{"compound": "CeHfGeH", "space_group": "P4/nmm, #129", "method": "DFT (PBE)", "volume of the conventional unit cell (Z = 2) [Å³]": 145.0}
{"compound": "GaAl2PSb2", "space_group": "Imm2, #44", "method": "DFT (PBEsol)", "volume of the unit cell [Å³]": 309.5, "number of formula units Z": 2}
{"compound": "V8SeS3", "space_group": "I4mm, #107", "method": "HSE06+D3(BJ)", "volume of the conventional unit cell [Å³]": 312.3, "number of formula units Z": 2}
{"compound": "MoS2", "space_group": "C2/m", "method": "r2SCAN+rVV10", "unit-cell volume (Z = 4) [Å³]": 216.6}
{"compound": "Cu2GeSTe2", "space_group": "P3m1", "method": "DFT (PBEsol)", "conventional cell volume [Å³]": 115.3, "number of atoms in the cell": 6}
{"compound": "Ir3Ga2B", "space_group": "Pmm2", "method": "hybrid DFT (HSE06)", "unit cell volume (Z = 1) [Å³]": 78.64}
{"compound": "VSTe", "space_group": "R-3m, #166", "method": "HSE06+D3(BJ)", "unit cell volume (hexagonal axes) [Å³]": 375.2, "number of formula units Z": 6, "volume per atom [Å³]": 20.85}
{"compound": "Cs2Ag3", "space_group": "Immm, #71", "method": "DFT (PBEsol)", "volume of the conventional unit cell [Å³]": 319.8, "number of formula units Z": 2, "volume per atom [Å³]": 31.98}
{"compound": "AlZn", "space_group": "P4/mmm", "method": "PET-MAD-S 1.6 (machine-learned potential)", "cell volume (2 atoms) [Å³]": 31.34, "volume per atom [Å³]": 15.67}
{"compound": "cuprite Cu2O", "method": "MS2", "unit cell volume [Å³]": 76.70, "number of atoms in the cell": 6, "volume per atom [Å³]": 12.78}
{"compound": "Li2MgTaNb3O8", "space_group": "R-3m, #166", "method": "hybrid DFT (HSE06)", "unit-cell volume (hexagonal axes) [Å³]": 949.5, "number of atoms in the cell": 90, "volume per atom [Å³]": 10.55}
{"compound": "RbTlZn2P2", "space_group": "P-3m1, #164", "method": "DFT-LDA", "volume of the unit cell [Å³]": 137.9, "number of formula units Z": 1}